We ran r2SCAN+rVV10 on Rb3Mg2ICl6 (I4/mmm) and found that its conventional cell volume is 686.9 Å³, its number of formula units Z is 2 and its volume per atom is 28.62 Å³.
When NaAlPH (P6₃mc) is calculated with DFT (PBEsol), the conventional cell volume (8 atoms) is 137.5 Å³.
When FeF₅ (I4₁md) is calculated with r2SCAN+U, the conventional cell volume (Z = 8) is 584.2 Å³ and the volume per atom is 12.17 Å³.
We ran r2SCAN+D3(BJ)-ATM on Ti2Pd2LiAg (Amm2) and found that its conventional cell volume is 184.3 Å³ and its number of atoms in the cell is 12.
We ran MS-PBEl on iron tetraboride (FeB₄) (Immm) and found that its conventional cell volume (10 atoms) is 72.81 Å³.
We ran r2SCAN meta-GGA on CoFeBi₂O₈ (Cmmm) (remark: doubtful: the run may have ended in a false, metastable or unconverged electronic or spin state) and found that its conventional cell volume is 279.5 Å³ and its number of atoms in the cell is 24.
When Sc₄CS₃ (I4/mmm) is calculated with optB86b-vdW, the conventional cell volume is 262.3 Å³, the number of atoms in the cell is 16 and the volume per atom is 16.39 Å³.
When verneite (Na₂Ca₃Al₂F₁₄) is calculated with r2SCAN meta-GGA, the conventional cell volume (84 atoms) is 1062 Å³.
We ran r2SCAN meta-GGA on A15 V3Si (Pm-3n) and found that its conventional cell volume is 102.8 Å³, its number of atoms in the cell is 8 and its volume per atom is 12.84 Å³.
When L12 CrNi3 (Pm-3m) is calculated with AM05, the conventional cell volume (4 atoms) is 42.50 Å³ and the volume per atom is 10.62 Å³.
We ran MACE-MPA-0 (machine-learned potential) on zirconium ditelluride (ZrTe₂) (Fd3̄m) and found that its conventional cell volume (Z = 16) is 1587 Å³ and its volume per atom is 33.06 Å³.
When Fe5Al3 (Im-3m) is calculated with r2SCAN meta-GGA, the conventional cell volume (16 atoms) is 199.7 Å³.
When lutetium oxyfluoride (LuOF) (F4̄3m) is calculated with r2SCAN+rVV10, the conventional cell volume (12 atoms) is 146.0 Å³ and the volume per atom is 12.17 Å³.
When HfMoRe (Imma) is calculated with r2SCAN meta-GGA, the conventional cell volume is 210.1 Å³ and the number of atoms in the cell is 12.
When Ti₂TaSb (P4/mmm) is calculated with r2SCAN meta-GGA, the conventional cell volume is 72.08 Å³ and the number of atoms in the cell is 4.
We ran HISS on CoPdZn10 (C2/m) and found that its conventional cell volume is 329.7 Å³, its number of formula units Z is 2 and its volume per atom is 13.74 Å³.